{"formula": "YZn₂", "sg": "P6̄2m, #189", "xc": "SevenNet-0 (machine-learned potential)", "volume of the conventional unit cell [Å³]": 183.0, "number of formula units Z": 3, "volume per atom [Å³]": 20.34}
{"formula": "NiPtAgCuGa4", "sg": "Pmm2", "xc": "GGA-PBEsol", "unit cell volume [Å³]": 115.1, "number of atoms in the cell": 8}
{"formula": "Zr₃GeO₈", "sg": "I4̄2m, #121", "xc": "PBE0", "unit-cell volume (24 atoms) [Å³]": 261.4}
{"formula": "CdPbAsSb", "sg": "Cm, #8", "xc": "PET-OMat-S (machine-learned potential)", "volume of the unit cell [Å³]": 274.1, "number of atoms in the cell": 8, "volume per atom [Å³]": 34.26}
{"formula": "Pt₂Al", "sg": "P6̄2m, #189", "xc": "GGA-PBE", "cell volume V (9 atoms) [Å³]": 138.8, "volume per atom [Å³]": 15.42}
{"formula": "ZrNbO₄", "sg": "P4̄m2, #115", "xc": "GGA-PBEsol", "conventional cell volume (6 atoms) [Å³]": 64.07}
{"formula": "In₅ScN₆", "sg": "Pmm2, #25", "xc": "GFN1-xTB (tight binding)", "cell volume (12 atoms) [Å³]": 174.4}
{"formula": "In2Al5As4P3", "sg": "R3m", "xc": "PET-OMat-S (machine-learned potential)", "unit cell volume (hexagonal axes, Z = 3) [Å³]": 1005}
{"formula": "Cd₂CoHgTe₄", "sg": "Pmm2, #25", "xc": "GGA-PBEsol", "remark": "doubtful: it relaxed to a cell whose proportions differ from the given one's by over 8%", "conventional cell volume [Å³]": 249.7, "number of atoms in the cell": 8}
{"formula": "Li₂GeSe₂Te", "sg": "Imm2, #44", "xc": "r²SCAN", "volume of the unit cell [Å³]": 310.0, "number of formula units Z": 2}
{"formula": "SnSe", "sg": "Pnma", "xc": "HSE06+D3", "unit cell volume [Å³]": 200.9, "number of formula units Z": 4, "volume per atom [Å³]": 25.11}
{"formula": "1T-TaS2", "sg": "P-3m1", "xc": "optB88-vdW", "volume of the unit cell (Z = 1) [Å³]": 58.85}
{"formula": "B2 RhAl", "xc": "r²SCAN", "unit-cell volume [Å³]": 26.39, "number of atoms in the cell": 2}
{"formula": "Sn₃PbO₈", "sg": "Pm, #6", "xc": "MACE-MPA-0 (machine-learned potential)", "remark": "doubtful: it relaxed to a cell whose proportions differ from the given one's by over 8%", "conventional cell volume (12 atoms) [Å³]": 157.0}
{"formula": "alpha-Ti", "sg": "P6₃/mmc, #194", "xc": "WC", "volume of the conventional unit cell (2 atoms) [Å³]": 33.47, "volume per atom [Å³]": 16.73}
{"formula": "CrRuIr₆", "sg": "P4/mmm, #123", "xc": "r²SCAN", "volume of the unit cell [Å³]": 111.5, "number of atoms in the cell": 8}
{"formula": "Ca5Au2Zn", "sg": "I4/mcm", "xc": "r²SCAN", "conventional cell volume (Z = 4) [Å³]": 913.3}
{"formula": "AlN", "sg": "F4̄3m, #216", "xc": "GGA-PBE", "unit-cell volume (8 atoms) [Å³]": 85.72}
{"formula": "Ba₂SnBi₂", "sg": "Immm, #71", "xc": "GGA-PBEsol", "unit-cell volume (10 atoms) [Å³]": 366.8, "volume per atom [Å³]": 36.68}
{"formula": "TeP₂O₆Cl₂", "sg": "P3̄, #147", "xc": "r²SCAN+rVV10", "conventional cell volume (11 atoms) [Å³]": 211.5, "volume per atom [Å³]": 19.23}
{"formula": "AgCu₂", "sg": "I4/mmm, #139", "xc": "HSE", "unit cell volume [Å³]": 83.94, "number of formula units Z": 2}
{"formula": "GeWO₄", "sg": "P2₁3, #198", "xc": "r²SCAN", "unit cell volume (Z = 4) [Å³]": 388.1}
{"formula": "antiperovskite Mg₃NAs", "xc": "GGA-PBEsol", "unit cell volume (Z = 1) [Å³]": 74.54}
{"formula": "HfRe", "sg": "Pm-3m", "xc": "r²SCAN", "volume of the unit cell (Z = 1) [Å³]": 34.70, "volume per atom [Å³]": 17.35}
{"formula": "NaBiS2", "sg": "R-3m", "xc": "PET-OMat-S (machine-learned potential)", "volume of the unit cell (hexagonal axes) [Å³]": 293.0, "number of atoms in the cell": 12}
{"formula": "CsNaSb", "sg": "I4/mmm, #139", "xc": "GGA-PBEsol", "volume of the conventional unit cell (12 atoms) [Å³]": 487.0}
{"formula": "YSc₂N₃", "sg": "P3̄m1, #164", "xc": "GGA-PBEsol", "unit cell volume (Z = 1) [Å³]": 72.97}
{"formula": "face-centered cubic Co", "xc": "EAM (force field)", "conventional cell volume [Å³]": 45.28, "number of atoms in the cell": 4}
{"formula": "WO₂", "sg": "I4₁/amd, #141", "xc": "r²SCAN", "conventional cell volume [Å³]": 128.9, "number of formula units Z": 4}
{"formula": "AuGaSiF₆", "sg": "P2₁/c, #14", "xc": "r²SCAN", "unit cell volume [Å³]": 1161, "number of atoms in the cell": 72}
{"formula": "TlMnSe₂", "sg": "C2/m, #12", "xc": "r²SCAN", "cell volume V [Å³]": 451.5, "number of formula units Z": 4}
{"formula": "SrLi2SiTe4", "sg": "I222", "xc": "GGA-PBEsol", "conventional cell volume (16 atoms) [Å³]": 463.6}